First-principles data

- Mg<sub>2</sub>SiSe<sub>4</sub> (space group Pna2<sub>1</sub>, orthorhombic): DFT (r2SCAN) unit cell volume 737.2 Å³, number of formula units Z 4
- Hg<sub>5</sub>Cd<sub>2</sub>Te<sub>7</sub> (space group R3m, rhombohedral): DFT (PBEsol) unit cell volume (hexagonal axes, Z = 3) 1449 Å³
- zinc silicon phosphide (space group Cm, monoclinic): DFT (r2SCAN) cell volume V 303.6 Å³, number of atoms in the cell 16, volume per atom 18.97 Å³
- GaAgLaCa (space group F-43m, cubic): DFT (PBEsol) unit cell volume 401.3 Å³, number of formula units Z 4, volume per atom 25.08 Å³
- germania (space group I-4, tetragonal): DFT (r2SCAN) unit cell volume 410.6 Å³, number of formula units Z 8, volume per atom 17.11 Å³
- PbSrTa2O6 (space group P4/mmm): TPSS volume of the conventional unit cell 134.0 Å³, number of atoms in the cell 10
- Ba2TiSnO6 (space group Fm-3m): DFT (PBE) unit cell volume 550.9 Å³, number of atoms in the cell 40, volume per atom 13.77 Å³
- Al<sub>4</sub>SbAsBi<sub>2</sub> (space group I-4, tetragonal): DFT (r2SCAN) cell volume V 462.6 Å³, number of formula units Z 2
- In<sub>8</sub>Pt<sub>3</sub> (space group Pm-3m, cubic): r2SCAN+rVV10 cell volume 250.2 Å³, number of atoms in the cell 11
- Al<sub>2</sub>AgLiS<sub>4</sub> (space group I-4, tetragonal): vdW-DF-cx cell volume V 329.5 Å³, number of formula units Z 2
- Au2SnTe3 (space group Cmc21): vdW-DF-cx (remark: doubtful: the cells may differ in a second way, such as a distortion that only some of them made, so their differences needn't come from the stated change) conventional cell volume (Z = 4) 797.6 Å³, volume per atom 33.23 Å³
- PbZnCu<sub>2</sub>Se<sub>4</sub> (space group I-42m, tetragonal): DFT (r2SCAN) cell volume V 382.9 Å³, number of atoms in the cell 16